Computed values

Ti3N (P6322) / DFT (r2SCAN) / minimum titanium–nitrogen bond distance d_min 2.07 Å
RhPd3Sb2 (Ibam) / DFT (r2SCAN) / minimum palladium–antimony bond distance d_min 2.61 Å / minimum rhodium–antimony bond distance d_min 2.62 Å
K2Cu2ZrTe4 (C222) / r2SCAN+rVV10 / minimum copper–tellurium bond distance d_min 2.65 Å / minimum zirconium–tellurium bond distance d_min 2.73 Å / minimum potassium–tellurium bond distance d_min 3.64 Å
Ho3Rh9Sn3Si2 (P-62m) / DFT (r2SCAN) / minimum rhodium–silicon bond distance d_min 2.39 Å / minimum rhodium–tin bond distance d_min 2.70 Å / minimum holmium–rhodium bond distance d_min 2.86 Å
LiBa4Pu3O12 (C2/m) / DFT (r2SCAN) / minimum plutonium–oxygen bond distance d_min 2.01 Å / minimum lithium–oxygen bond distance d_min 2.34 Å / minimum barium–oxygen bond distance d_min 2.70 Å
C13H9F4I2NOS (P21) / r2SCAN+rVV10 / minimum hydrogen–nitrogen bond distance d_min 1.02 Å / minimum carbon–hydrogen bond distance d_min 1.08 Å / minimum carbon–fluorine bond distance d_min 1.33 Å / smallest carbon–carbon separation d_min 1.38 Å / minimum oxygen–sulfur bond distance d_min 1.51 Å / minimum carbon–iodine bond distance d_min 2.07 Å
RbBiS2 (R3m) / r2SCAN+rVV10 / minimum bismuth–sulfur bond distance d_min 2.85 Å / minimum rubidium–sulfur bond distance d_min 3.28 Å
FePt9Al2 (P4/mmm) / DFT (r2SCAN) / minimum iron–platinum bond distance d_min 2.75 Å / minimum platinum–aluminum bond distance d_min 2.75 Å / smallest platinum–platinum separation d_min 2.75 Å
TiPt4 (P4/mmm) / DFT (r2SCAN) / minimum titanium–platinum bond distance d_min 2.65 Å / smallest platinum–platinum separation d_min 2.75 Å
SrFeO3 (P21/m) / r2SCAN+U / minimum iron–oxygen bond distance d_min 1.76 Å / minimum strontium–oxygen bond distance d_min 2.49 Å
NaBaIF2 (P4mm) / r2SCAN+rVV10 / minimum sodium–fluorine bond distance d_min 2.32 Å / minimum barium–fluorine bond distance d_min 2.56 Å / minimum sodium–iodine bond distance d_min 3.09 Å
Cs4Nb3Si4O17 (C2/m) / DFT (r2SCAN) / minimum silicon–oxygen bond distance d_min 1.62 Å / minimum niobium–oxygen bond distance d_min 1.93 Å / minimum cesium–oxygen bond distance d_min 2.82 Å
BaPtCl6 (R-3m) / r2SCAN+rVV10 / minimum platinum–chlorine bond distance d_min 2.33 Å / minimum barium–chlorine bond distance d_min 3.23 Å
La3Pt4P2 (C2/m) / DFT (r2SCAN) / minimum platinum–phosphorus bond distance d_min 2.38 Å / minimum lanthanum–platinum bond distance d_min 3.13 Å
YSc2 (R-3m) / DFT (r2SCAN) / smallest scandium–scandium separation d_min 3.28 Å / smallest yttrium–yttrium separation d_min 3.41 Å
Gd2W2O9 (P21/c) / DFT (r2SCAN) / minimum tungsten–oxygen bond distance d_min 1.79 Å / minimum gadolinium–oxygen bond distance d_min 2.30 Å
NaMnInBr4 (P21/m) / r2SCAN+U+rVV10 / minimum manganese–bromine bond distance d_min 2.49 Å / minimum sodium–bromine bond distance d_min 2.93 Å / minimum indium–bromine bond distance d_min 3.14 Å
LaMgPd2Ga (I-4m2) / DFT (r2SCAN) / minimum magnesium–palladium bond distance d_min 2.62 Å / minimum palladium–gallium bond distance d_min 2.62 Å / minimum lanthanum–palladium bond distance d_min 3.24 Å
Sc4AgZnGa2 (R-3m) / DFT (r2SCAN) / minimum scandium–zinc bond distance d_min 2.87 Å / minimum scandium–gallium bond distance d_min 2.89 Å / minimum scandium–silver bond distance d_min 2.92 Å
AlSiTe3 (P-31m) / r2SCAN+rVV10 / smallest silicon–silicon separation d_min 2.28 Å / minimum silicon–tellurium bond distance d_min 2.51 Å / minimum aluminum–tellurium bond distance d_min 2.84 Å
ScTi6Sn4 (R-3m) / DFT (r2SCAN) / smallest titanium–titanium separation d_min 2.80 Å / minimum scandium–tin bond distance d_min 2.84 Å / minimum titanium–tin bond distance d_min 2.88 Å
MgAg2Zn4 (Cm) / DFT (r2SCAN) / minimum silver–zinc bond distance d_min 2.65 Å / smallest zinc–zinc separation d_min 2.70 Å / minimum magnesium–silver bond distance d_min 2.71 Å
Li2CaUSe4 (P2/m) / DFT (r2SCAN) / minimum lithium–selenium bond distance d_min 2.79 Å / minimum uranium–selenium bond distance d_min 2.79 Å / minimum calcium–selenium bond distance d_min 2.92 Å
Sc8IrZn2 (C2/m) / DFT (r2SCAN) / minimum scandium–iridium bond distance d_min 2.67 Å / minimum scandium–zinc bond distance d_min 2.67 Å